DFT results

Q: What does rev-vdW-DF2 give for ZrTiWTe6 in P-31c?
A: The unit cell volume is 483.0 Å³, the number of formula units Z is 2 and the volume per atom is 26.83 Å³.

Q: What does PET-MAD-S 1.6 (machine-learned potential) give for Hf2InC MAX phase in P63/mmc?
A: The cell volume V is 139.7 Å³ and the number of formula units Z is 2.

Q: What does PBEsol give for PtPdGe in #6?
A: The volume of the unit cell (Z = 3) is 135.0 Å³.

Q: What does PBE+U give for MnAgF5 in #71?
A: The unit cell volume is 209.4 Å³ and the number of formula units Z is 2.

Task: estimate the MACE-MPA-0 (machine-learned potential) result for BiTaCs2O6 in #225.
Answer: unit cell volume 642.9 Å³ and number of formula units Z 4

Task: estimate the PBEsol result for Cu2BiO4 in #88.
Answer: unit cell volume 321.7 Å³ and number of formula units Z 4

Task: estimate the r²SCAN result for La2SiO4CN2 in #2.
Answer: unit cell volume (Z = 2) 281.6 Å³ and volume per atom 14.08 Å³

Q: What does LDA give for BiSbTe3 in #8?
A: The unit cell volume (Z = 4) is 636.1 Å³.

Task: estimate the LDA result for tetragonal indium monotelluride.
Answer: volume of the unit cell (16 atoms) 481.8 Å³ and volume per atom 30.11 Å³

Q: What does r²SCAN give for Zr8Ga3Ge11BiTe in #38?
A: The unit cell volume (48 atoms) is 917.8 Å³.

Q: What does r²SCAN give for ZrPd2Mg in P63/mmc?
A: The unit cell volume is 142.9 Å³, the number of atoms in the cell is 8 and the volume per atom is 17.87 Å³.

Q: What does PBEsol give for Ag2BeGeTe4 in #121?
A: The volume of the unit cell (16 atoms) is 448.3 Å³.

Q: What does GFN1-xTB (tight binding) give for B4N2AsP in #6?
A: The unit cell volume is 73.29 Å³ and the number of atoms in the cell is 8.

Q: What does r²SCAN+SOC give for Ru3NbGe2 in #123?
A: The unit cell volume is 85.74 Å³ and the number of formula units Z is 1.

Q: What does r²SCAN+rVV10 give for CsMgH3 in R-3m?
A: The volume of the unit cell (hexagonal axes, Z = 9) is 733.0 Å³ and the volume per atom is 16.29 Å³.

Q: What does r²SCAN give for NaN3 in C2/m?
A: The unit cell volume (8 atoms) is 111.9 Å³.

Task: estimate the r²SCAN+U result for TiGaInO5 in #62.
Answer: unit cell volume 350.7 Å³ and number of formula units Z 4

Q: What does r²SCAN give for LiN3 in C2/m?
A: The unit cell volume is 85.44 Å³, the number of atoms in the cell is 8 and the volume per atom is 10.68 Å³.

Q: What does GFN1-xTB (tight binding) give for HfTi6C7 in R-3m?
A: The unit-cell volume (hexagonal axes) is 423.3 Å³, the number of atoms in the cell is 42 and the volume per atom is 10.08 Å³.

Task: estimate the r²SCAN result for UPt in R-3m (remark: doubtful).
Answer: unit-cell volume (hexagonal axes) 114.3 Å³ and number of atoms in the cell 6

Q: What does r²SCAN+rVV10 give for MgKAs in #194?
A: The unit cell volume (Z = 2) is 173.1 Å³.

Q: What does PBE give for monoclinic strontium zinc tungstate?
A: The unit cell volume is 257.6 Å³ and the number of formula units Z is 2.

Task: estimate the GFN1-xTB (tight binding) result for GaInN2 in #122.
Answer: unit cell volume 237.1 Å³, number of formula units Z 4 and volume per atom 14.82 Å³

Q: What does r²SCAN+SOC give for VMoN in Imma?
A: The cell volume (Z = 4) is 134.1 Å³ and the volume per atom is 11.17 Å³.

Q: What does Stillinger-Weber (force field) give for HgCd3S3Se in #6?
A: The unit cell volume is 204.9 Å³, the number of formula units Z is 1 and the volume per atom is 25.62 Å³.

Q: What does rigid-ion Morse (force field) give for Sn2MgO5 in #63?
A: The cell volume V (32 atoms) is 415.6 Å³.

Task: estimate the SevenNet-l3i5 (machine-learned potential) result for Nb2TaNa3O9 in #164.
Answer: conventional cell volume (15 atoms) 192.1 Å³ and volume per atom 12.80 Å³

Q: What does r²SCAN give for platinum(II) oxide in #225?
A: The unit cell volume (8 atoms) is 96.23 Å³ and the volume per atom is 12.03 Å³.

Q: What does PBEsol give for Cd2ZnMg3S3Se3 in #157?
A: The unit cell volume (Z = 1) is 291.8 Å³.

Q: What does r²SCAN give for Co3In7 in Im-3m?
A: The unit cell volume is 798.0 Å³ and the number of atoms in the cell is 40.

Task: estimate the PET-OMAD-S (machine-learned potential) result for ZrHfN in #31.
Answer: volume of the conventional unit cell (6 atoms) 91.67 Å³

Task: estimate the r²SCAN result for LiAg2Cd in Pmmn.
Answer: unit cell volume 138.6 Å³, number of atoms in the cell 8 and volume per atom 17.33 Å³